Computed values

The (101) face of SnGe₂ (I4₁/amd) (H-terminated 8.2 Å slab) was studied in N12 (remark: doubtful: it includes the strain energy of another functional's geometry), where its γ (relative to bulk and molecular H₂) equals 0.400 J/m².